DFT results

Y₄FeAs₄O (P2₁/m, no. 11) / r2SCAN+rVV10 (remark: the magnetic order is undecided) / net magnetic moment per formula unit: 0.00 μB
Ca₃Sn₃O₄ (P-3m1, no. 164) / DFT-r2SCAN / total magnetic moment: 0.00 μB/formula unit
spinel-type Fe₂AlO₄ / DFT-PBE / magnetic moment: 9.00 μB/formula unit
Cs₂CuBr₃Cl (Immm, no. 71) / r2SCAN+rVV10 / net moment: 1.00 μB/formula unit
L12 MnPt₃ / DFT-r2SCAN / net magnetic moment per formula unit: 4.63 μB
Ce2NiZrO6 (Fm-3m) / DFT-r2SCAN (remark: another spin order may be lower) / net magnetic moment: 4.0 μB per formula unit
VFeCoAl (F-43m, no. 216) / DFT (LDA) (remark: other calculations of this phase find no net moment) / net magnetic moment per formula unit: 0.8 μB
TiCoBi (F-43m, no. 216) / DFT-r2SCAN / magnetic moment per formula unit: 0.00 μB
CrRuAl₃ (Cmmm, no. 65) / DFT-r2SCAN / magnetic moment per formula unit: 0.00 μB
KTiPSe5 (C2/m) / r2SCAN+rVV10 / total spin moment: 0.00 μB/formula unit
TiFeB2 (P21/c) / OFR2 (remark: another spin order may be lower) / total magnetic moment per formula unit: 1.82 μB
pyrite-type tin dioxide / r2SCANh / net magnetic moment per formula unit: 0.00 μB
Fe₃PdAl₄ (P4/mmm, no. 123) / DFT-r2SCAN / total spin moment: 0.00 μB/formula unit
ThO₂ (thorium dioxide) (P4₂/mnm, no. 136) / DFT-r2SCAN / net moment per formula unit: 0.00 μB
pseudowollastonite-type barium germanate / DFT-r2SCAN / magnetic moment: 0.00 μB/formula unit
KAg₂F₇ (C2, no. 5) / DFT-PBEsol / net magnetic moment: 0.00 μB/formula unit